Calculated properties

When LaYS2F2 (P4mm) is calculated with DFT-r2SCAN, the effective e_33 along the optimum direction is 0.20 C/m², the largest longitudinal piezoelectric charge coefficient is 1.4 pC/N, the highest shear-mode piezoelectric charge coefficient is 2.9 pC/N, the absolute hydrostatic piezoelectric constant d_h is 1.4 pC/N, the highest longitudinal piezoelectric coefficient g is 8.8 mV m/N and the largest squared electromechanical coupling coefficient for thickness vibration is 0.1 %.
We ran DFT-r2SCAN on C14 Laves phase TaCo₂(10-11) surface (outermost layer a half-occupied layer of Ta, subsurface TaCo) and found that its electron work function is 4.42 eV.
We ran DFT-r2SCAN on AuIn₃Sn (C2/m) and found that its ratio of absorption cross-section to particle volume for a small sphere suspended in water at wavelengths of 400 to 700 nm is 8.0 μm²/μm³ and its ratio of absorption cross-section to particle volume for a small sphere suspended in water at wavelengths of 700 to 1350 nm is 1.8 μm²/μm³.
We ran DFT-r2SCAN on K4Sc3PaS8 (R-3m) and found that its net magnetic moment μ is 0.11 μB/atom.